Computed values

When Pd$_{2}$BaS$_{4}$ [P2$_{1}$/m] is calculated with r²SCAN, the average on-site harmonic force constant for barium is 50 N/m, the average on-site harmonic force constant for palladium is 195 N/m and the average on-site harmonic force constant for sulfur is 155 N/m.